Simulation summary

Crystal & Symmetry & Theory & Conduction-band effective mass [m₀] \\
\hline
monoclinic Ag$_{2}$Pb$_{2}$BrCl$_{5}$ & No. 8 & HSEsol & 0.74 \\
In5P3Sb2 & I-4m2 & mTASK & 0.06 \\
orthorhombic MgZn$_{5}$SiO$_{8}$ & No. 71 & DFT-PBEsol & 0.26 \\
orthorhombic Li$_{2}$ZnSiS$_{4}$ & No. 31 & r²SCAN+D4 & 0.31 \\